DFT results

Calculations on Ni2PtZn [P4/mmm] with r2SCAN meta-GGA yield an interband ε2 at 3 eV of 11 and an interband ε2 at 5 eV of 6.5.
With r2SCAN meta-GGA, we obtain for ScMg2Rh5P2 [P4/mbm] an interband ε2 at 0.5 eV of 54, an interband ε2 at 0.75 eV of 43, an interband ε2 at 1 eV of 32, an interband ε2 at 1.25 eV of 23, an interband ε2 at 1.5 eV of 20 and an interband ε2 at 2 eV of 13.
With r2SCAN meta-GGA, we obtain for TaFe5 [Cmmm, No. 65] an interband ε2 at 3 eV of 21 and an interband ε2 at 5 eV of 10.
With r2SCAN meta-GGA, we obtain for PtAg6Au5 [C2/m] an interband ε2 at 0.5 eV of 94, an interband ε2 at 0.75 eV of 26, an interband ε2 at 1 eV of 9.8, an interband ε2 at 1.25 eV of 5.9, an interband ε2 at 1.5 eV of 5.2 and an interband ε2 at 2 eV of 7.0.
Calculations on Mg16TaAl12 [I-43m, No. 217] with r2SCAN meta-GGA yield an interband ε2 at 0.5 eV of 169, an interband ε2 at 0.75 eV of 106, an interband ε2 at 1 eV of 64, an interband ε2 at 1.25 eV of 70, an interband ε2 at 1.5 eV of 56 and an interband ε2 at 2 eV of 33.
Calculations on La6CuAu5 [Immm] with r2SCAN meta-GGA yield an interband ε2 at 3 eV of 5.3 and an interband ε2 at 5 eV of 11.
Calculations on ZrTi3N [Pm-3m, No. 221] with r2SCAN meta-GGA yield an interband ε2 at 0.5 eV of 52, an interband ε2 at 0.75 eV of 42, an interband ε2 at 1 eV of 39, an interband ε2 at 1.25 eV of 29, an interband ε2 at 1.5 eV of 23 and an interband ε2 at 2 eV of 22.
Calculations on Ba2Au4Ge3Si [P-4m2, No. 115] with r2SCAN meta-GGA yield an interband ε2 at 3 eV of 11 and an interband ε2 at 5 eV of 6.5.
Calculations on ScSn [I41/amd, No. 141] with r2SCAN meta-GGA yield an interband ε2 at 0.5 eV of 26, an interband ε2 at 0.75 eV of 28, an interband ε2 at 1 eV of 22, an interband ε2 at 1.25 eV of 22, an interband ε2 at 1.5 eV of 24 and an interband ε2 at 2 eV of 26.
With r2SCAN meta-GGA, we obtain for Sr2AgGaN [P21/m] an interband ε2 at 0.5 eV of 30, an interband ε2 at 0.75 eV of 25, an interband ε2 at 1 eV of 13, an interband ε2 at 1.25 eV of 8.0, an interband ε2 at 1.5 eV of 5.3 and an interband ε2 at 2 eV of 5.2.
Calculations on MgAg8Al2 [C2/m, No. 12] with r2SCAN meta-GGA yield an interband ε2 at 0.5 eV of 80, an interband ε2 at 0.75 eV of 44, an interband ε2 at 1 eV of 30, an interband ε2 at 1.25 eV of 20, an interband ε2 at 1.5 eV of 12 and an interband ε2 at 2 eV of 8.6.
With r2SCAN meta-GGA, we obtain for Cu4Zn3 [R-3, No. 148] an interband ε2 at 0.5 eV of 10, an interband ε2 at 0.75 eV of 3.1, an interband ε2 at 1 eV of 1.6, an interband ε2 at 1.25 eV of 1.0, an interband ε2 at 1.5 eV of 0.79 and an interband ε2 at 2 eV of 0.64.
With r2SCAN meta-GGA, we obtain for Hf3Zr5N8 [R-3m, No. 166] an interband ε2 at 3 eV of 0.83 and an interband ε2 at 5 eV of 3.0.
With r2SCAN meta-GGA, we obtain for CoPtP [P4/nmm] an interband ε2 at 3 eV of 12 and an interband ε2 at 5 eV of 11.
Calculations on FrAu [Cmcm, No. 63] with r2SCAN meta-GGA yield an interband ε2 at 0.5 eV of 2.7, an interband ε2 at 0.75 eV of 4.2, an interband ε2 at 1 eV of 5.4, an interband ε2 at 1.25 eV of 5.1, an interband ε2 at 1.5 eV of 4.9 and an interband ε2 at 2 eV of 6.8.
With r2SCAN meta-GGA, we obtain for La2Ru2Sn [C2/c, No. 15] an interband ε2 at 0.5 eV of 44, an interband ε2 at 0.75 eV of 42, an interband ε2 at 1 eV of 32, an interband ε2 at 1.25 eV of 32, an interband ε2 at 1.5 eV of 34 and an interband ε2 at 2 eV of 24.
With r2SCAN meta-GGA, we obtain for V4WRh [C2/m] an interband ε2 at 3 eV of 24 and an interband ε2 at 5 eV of 11.
Calculations on MgPdSi2 [P21/m, No. 11] with r2SCAN meta-GGA yield an interband ε2 at 0.5 eV of 14, an interband ε2 at 0.75 eV of 15, an interband ε2 at 1 eV of 15, an interband ε2 at 1.25 eV of 12, an interband ε2 at 1.5 eV of 12 and an interband ε2 at 2 eV of 15.
With r2SCAN meta-GGA, we obtain for Sc2MnSi [Amm2, No. 38] an interband ε2 at 0.5 eV of 23, an interband ε2 at 0.75 eV of 24, an interband ε2 at 1 eV of 26, an interband ε2 at 1.25 eV of 22, an interband ε2 at 1.5 eV of 22 and an interband ε2 at 2 eV of 20.
Calculations on ThTc2Si2 [I4/mmm, No. 139] with r2SCAN meta-GGA yield an interband ε2 at 3 eV of 13 and an interband ε2 at 5 eV of 9.8.
Calculations on Ca2Au5Zn5 [Pmmm, No. 47] with r2SCAN meta-GGA yield an interband ε2 at 3 eV of 4.7 and an interband ε2 at 5 eV of 6.1.
With r2SCAN meta-GGA, we obtain for CaLa2Rh9 [R-3m, No. 166] an interband ε2 at 3 eV of 15 and an interband ε2 at 5 eV of 8.1.
With r²SCAN+rVV10, we obtain for TaSeS [P-3m1, No. 164] an interband ε2 at 3 eV of 6.6 and an interband ε2 at 5 eV of 9.5.
Calculations on Y4Ga5Si2 [P2/m, No. 10] with r2SCAN meta-GGA yield an interband ε2 at 3 eV of 15 and an interband ε2 at 5 eV of 8.7.
With r2SCAN meta-GGA, we obtain for Sc4RhIr3 [I4/mmm, No. 139] an interband ε2 at 0.5 eV of 102, an interband ε2 at 0.75 eV of 87, an interband ε2 at 1 eV of 55, an interband ε2 at 1.25 eV of 38, an interband ε2 at 1.5 eV of 23 and an interband ε2 at 2 eV of 11.
With r2SCAN meta-GGA, we obtain for ScVP [P4/nmm, No. 129] an interband ε2 at 3 eV of 18 and an interband ε2 at 5 eV of 7.8.
With r2SCAN meta-GGA, we obtain for La3Ir4P4 [Immm] an interband ε2 at 3 eV of 16 and an interband ε2 at 5 eV of 9.0.
Calculations on Pu3Ga [Pm-3m, No. 221] with r2SCAN meta-GGA yield an interband ε2 at 3 eV of 14 and an interband ε2 at 5 eV of 8.0.
With r2SCAN meta-GGA, we obtain for Ti3Ni2Au3 [P-62m] an interband ε2 at 0.5 eV of 55, an interband ε2 at 0.75 eV of 43, an interband ε2 at 1 eV of 42, an interband ε2 at 1.25 eV of 34, an interband ε2 at 1.5 eV of 23 and an interband ε2 at 2 eV of 27.
With r2SCAN meta-GGA, we obtain for SrRhPdAs2 [I-4m2, No. 119] an interband ε2 at 3 eV of 8.4 and an interband ε2 at 5 eV of 6.1.
With r2SCAN meta-GGA, we obtain for La3Rh3Te4 [I-43d] an interband ε2 at 3 eV of 11 and an interband ε2 at 5 eV of 9.3.
Calculations on Ni2FeO4 [Fd-3m, No. 227] with r²SCAN+U yield an interband ε2 at 3 eV of 2.8 and an interband ε2 at 5 eV of 5.2.